compound, space group, functional, remark, result
PtZn7Ag, Fmm2, WC, -, unit cell volume 502.8 Å³; number of atoms in the cell 36; volume per atom 13.97 Å³
SrGdCoMnO6, P1, r2SCAN+U, -, conventional cell volume 111.9 Å³; number of atoms in the cell 10
La3Hf4N3, P21/m, DFT-r2SCAN, -, unit cell volume (80 atoms) 1566 Å³
FeNi2Ag, P4/mmm, SevenNet-0 (machine-learned potential), doubtful: it relaxed to a cell whose proportions differ from the given one's by over 8%, unit cell volume 51.93 Å³; number of formula units Z 1
Ag2ZnIn2S5, Cm, DFT-r2SCAN, -, cell volume V 469.4 Å³; number of formula units Z 2
TiO2, P63/mmc, DFT-HSE06, -, unit cell volume 287.8 Å³; number of formula units Z 4
Fe3Ti2Si, P-3m1, DFT-PBEsol, -, conventional cell volume (Z = 1) 69.27 Å³
RbNa2Tl3I6, C2/m, DFT-PBEsol, -, conventional cell volume (24 atoms) 947.0 Å³; volume per atom 39.46 Å³
MgSiO3 ilmenite, -, DFT-PBEsol, -, "unit cell volume (hexagonal axes, Z = 6) 265.1 Å³"
MoZr2Se3Te3, P3m1, r2SCAN+rVV10, -, unit cell volume 237.5 Å³; number of formula units Z 1
Pb3TaF11, Cmcm, r2SCAN+rVV10, -, cell volume (60 atoms) 782.4 Å³
PbSi5C6, P3m1, PET-MAD-S 1.6 (machine-learned potential), -, unit cell volume (Z = 1) 139.3 Å³; volume per atom 11.61 Å³
LiBeSb, F-43m, DFT-r2SCAN, -, unit-cell volume (Z = 4) 203.8 Å³; volume per atom 16.98 Å³
Ca3Hf2Se7, I4/mmm, PET-OMat-S (machine-learned potential), -, conventional cell volume 664.9 Å³; number of atoms in the cell 24; volume per atom 27.70 Å³
Au2Hf2O5, C2/m, DFT-r2SCAN, -, cell volume (18 atoms) 268.4 Å³
V3In, P4/mmm, DFT-HSE06, -, unit-cell volume (Z = 1) 59.91 Å³; volume per atom 14.98 Å³
ordered In0.5Al0.125Ga0.375P0.75As0.25, Pm, GFN1-xTB (tight binding), -, unit cell volume 388.8 Å³; number of atoms in the cell 16; volume per atom 24.30 Å³
Cu2GaAlO4, P-6m2, DFT-PBE, -, cell volume V (16 atoms) 173.5 Å³
Ti2PtPdGa2, P-6m2, DFT-r2SCAN, -, unit cell volume (Z = 1) 90.97 Å³
Ga6PN5, P31m, MACE-MPA-0 (machine-learned potential), -, unit cell volume 155.7 Å³; number of formula units Z 1; volume per atom 12.97 Å³
PtAg3, Pm-3m, PET-OMat-S (machine-learned potential), -, unit-cell volume 68.12 Å³; number of atoms in the cell 4; volume per atom 17.03 Å³
In2Ga2AlAs5, R3m, DFT-r2SCAN, -, conventional cell volume (hexagonal axes) 750.9 Å³; number of formula units Z 3
SnTaMoS6, P3m1, r2SCAN+rVV10, -, unit cell volume (9 atoms) 180.8 Å³
V4GeC2As, P-6m2, DFT-r2SCAN, -, cell volume V (8 atoms) 94.16 Å³
BN, F-43m, DFT (LDA), -, cell volume V (Z = 4) 46.04 Å³; volume per atom 5.755 Å³
Cs2LaPaS4, P2/m, r2SCAN+rVV10, -, volume of the unit cell (Z = 1) 246.4 Å³
PtIr3, P2/m, DFT-PBE, -, unit cell volume 60.65 Å³; number of atoms in the cell 4
CdPbAsSb, Cm, DFT (LDA), -, unit-cell volume 253.0 Å³; number of atoms in the cell 8
BiSbSe2Te, R3m, PBEsol+D3, -, cell volume (hexagonal axes) 422.4 Å³; number of formula units Z 3
Ca2Ir3As4, P4mm, PET-MAD-S 1.6 (machine-learned potential), -, conventional cell volume 171.4 Å³; number of atoms in the cell 9
MgPtRhIn, F-43m, DFT-r2SCAN, -, unit-cell volume 256.7 Å³; number of atoms in the cell 16
GaAl4As4Sb, R3m, PET-MAD-S 1.6 (machine-learned potential), -, unit cell volume (hexagonal axes) 724.8 Å³; number of formula units Z 3